AgLaSrTeSe2 in Cmcm, No. 63; r²SCAN+rVV10; energy above the convex hull 76 meV per atom; cohesive energy 4.55 eV per atom; ρ 5.75 g/cm^3; heat of formation with spin-orbit effects included -1.672 eV per atom
W2ScCuO8 in C2/c, No. 15; DFT (r2SCAN); m_e*[010] 1.8 m_0; effective electron mass at 24° to the [101] direction 1.8 m_0; effective electron mass at 11° to the [10−1] direction 3.8 m_0